Simulation summary

| formula | symmetry | case | measured | method | remark | result |
|---|---|---|---|---|---|---|
| trigonal SiO2 (10-10)/orthorhombic PdF4 (100) interface | - | - | - | r²SCAN+rVV10 | - | shortest distance across 1.44 Å |
| InYO2 | R-3m | - | - | r²SCAN+rVV10 | - | calculated least direct gap 1.06 eV |
| Cs2PdSe2 | Immm | - | - | r2SCAN meta-GGA | - | lowest optical phonon at the zone centre (negative if imaginary) 41.62 cm⁻¹; mean electronic relative permittivity 5.800; long-wavelength refractive index (mean over directions) 2.408 |
| NpUSbN2 | I4mm | recoil-free γ-ray resonance absorption by antimony-121 | - | r2SCAN meta-GGA | - | isomer shift against InSb (Sb) 0.38 mm/s; quadrupole coupling (Sb) 5.26 mm/s; field gradient Vzz (Sb) -12.0 ×10²¹ V/m²; field gradient's asymmetry (Sb) 0.06 |
| TaRhSr4O8 | Cmmm | holes | - | r²SCAN + SOC | - | Seebeck coefficient at 300 K (doping 1e+18 per cm³) 665 μV/K; Seebeck coefficient at 300 K (doping 1e+19 per cm³) 466 μV/K; Seebeck coefficient at 300 K (doping 1e+20 per cm³) 270 μV/K; Seebeck coefficient at 300 K (doping 1e+21 per cm³) 97 μV/K |
| TiSr3O5 | I4/mcm | - | - | r2SCAN meta-GGA | has imaginary modes | electronic permittivity 3.68; refractive index 1.92; birefringence 0.043; reflectance below the gap 0.099; electronic polarisability 15.3 Å³ per formula unit; highest polar longitudinal frequency 847 cm-1 |
| CaAl2O4 | P21/m | - | - | diffusion Monte Carlo on cohesion (with LDA's fixed nodes, against r²SCAN) | - | correction by diffusion Monte Carlo to the cohesive energy -0.05 eV per atom |
| OsCuBr6 | C2/m | - | - | r²SCAN+rVV10 | - | formation energy -0.28 eV/atom |
| (SF6)(F2) | C2/c | (110) surface | - | r2SCAN meta-GGA | - | surface energy 0.02 J/m2 |
| Ti4AuN3 | P63/mmc | - | - | r2SCAN meta-GGA | - | shear modulus 115 GPa; Young's modulus 296 GPa; Poisson ratio 0.29; density 7.85 g/cm³; hydrostatic bulk modulus 230 GPa; universal anisotropy index 0.20 |
| Ba2BiVO6 | Cmc21 | - | - | r2SCAN meta-GGA | - | bulk over shear modulus 2.57; longitudinal sound speed 3.44 km/s; transverse sound speed 1.74 km/s; mean sound speed 1.95 km/s; Debye temperature 218 K; minimum lattice thermal conductivity 0.54 W/(m K) |
| Nb2Ni2Al | Cmmm | - | - | r2SCAN meta-GGA | - | elastic constant (C11) 289 GPa; elastic constant (C12) 140 GPa; elastic constant (C13) 157 GPa; elastic constant (C22) 324 GPa; elastic constant (C23) 99.7 GPa; elastic constant (C33) 265 GPa |
| Zn2FeZr6 | P-62m | - | - | r2SCAN meta-GGA | - | plasma frequency 2.98 eV; rms Fermi velocity 2.57 ×10⁵ m/s; resistivity times mean free path 16.4 ×10⁻¹⁶ Ω m²; lowest plasma frequency 2.25 eV; highest plasma frequency 4.06 eV; resistivity times mean free path along best axis 10.8 ×10⁻¹⁶ Ω m² |
| Ir3ZnBa4O12 | R-3m | - | - | r2SCAN meta-GGA | - | field gradient Vzz (Zn) 0.53 ×10²¹ V/m²; field gradient's asymmetry (Zn) 0.00; quadrupole coupling size (Zn) 1.56 MHz; highest NQR line (Zn) 0.467 MHz |
| Ag6SrSb2 | P4/mmm | - | - | r2SCAN meta-GGA | - | width of hyperbolic range 0.25 eV; mean interband ε2 from 800 to 2500 nm 20 |
| MgCu2 | Fd-3m | - | a = 7.048 Å (C15) | revPBE | - | lattice constant a 7.104 Å |
| C2N4O4S3 | C2/c | -3% biaxial strain in the (001) plane | - | TM | - | calculated band gap 1.88 eV |
| PdSe2 | R-3m | - | - | r²SCAN+rVV10 | - | interband ε2 (3 eV) 11; interband ε2 (5 eV) 4.5 |
| In4Au3La | P4/mmm | - | - | r2SCAN meta-GGA | - | formation energy -0.55 eV/atom |
| SiC | I212121 | -1% biaxial strain in the (001) plane | - | GGA-PBEsol | - | lowest optical phonon at the zone centre (negative if imaginary) 223.3 cm⁻¹ |
| amorphous In67Al33 oxide | - | - | - | r²SCAN+rVV10 | a learned potential made the glass | Cahill-Pohl minimum thermal conductivity at 300 K 0.98 W/(m K); Cahill-Pohl minimum thermal conductivity at high temperature 1.1 W/(m K); longitudinal speed of sound 5.26 km/s; transverse speed of sound 2.73 km/s |
| ScY2Ca | P4/mmm | - | - | r2SCAN meta-GGA | - | interband ε2 (0.5 eV) 23; interband ε2 (0.75 eV) 40; interband ε2 (1 eV) 42; interband ε2 (1.25 eV) 32; interband ε2 (1.5 eV) 23; interband ε2 (2 eV) 14 |
| GaAl3PBi3 | Cm | - | - | r2SCAN meta-GGA | - | lowest optical phonon at the zone centre (negative if imaginary) 36.39 cm⁻¹ |
| HfCu4Te4 | I-42m | - | - | r²SCAN+rVV10 | - | bulk modulus 60 GPa |
| CaY5Al3 | P63/mcm | - | - | r2SCAN meta-GGA | - | quadrupole coupling size (Al) 2.44 MHz; highest NQR line (Al) 0.725 MHz |
| Mg4ZrN4 | P-1 | interstitial Zr | - | HSE06 hybrid DFT | - | transition level above valence band (+4/+3) 1.56 eV; transition level below conduction band (+4/+3) 0.85 eV |
| FeCuBa2O3S | P4/nmm | -3.6% biaxial strain in (100), no Poisson relaxation | - | r2SCAN meta-GGA | - | density of states within about 0.4 eV of the Fermi level 0.140 states/eV per atom; spin polarisation near the Fermi level -47.44 %; largest spin moment on one atom 3.946 μB; energy relative to the unstrained cell 30.64 meV/atom; mean in-plane stress, positive in tension -8.647 GPa |
| Au8Ni3 | C2/m | - | - | SevenNet-0 (machine-learned potential) | - | volume 16.3 Å³/atom |
| Be13Cu2Te14(0001) | R3m | - | - | r²SCAN+rVV10 | may be polar | surface energy 0.83 J/m2 |
| Sn3AsP2 | I4/mmm | - | - | r2SCAN meta-GGA | - | elastic constant (C11) 138 GPa; elastic constant (C12) 64.5 GPa; elastic constant (C13) 33.3 GPa; elastic constant (C33) 164 GPa; elastic constant (C44) 36.6 GPa; elastic constant (C66) 67.5 GPa |
| PdSbO4 | I41md | - | - | r2SCAN meta-GGA | - | shear modulus 66.6 GPa; Young's modulus 179 GPa; Poisson ratio 0.35; density 6.99 g/cm³; hydrostatic bulk modulus 190 GPa |
| Y5PtCu2 | I4/mcm | - | - | r2SCAN meta-GGA | - | mean Bader basin volume (Y) 19.1 Å³; mean Bader basin volume (Pt) 41.8 Å³; mean Bader basin volume (Cu) 27.4 Å³ |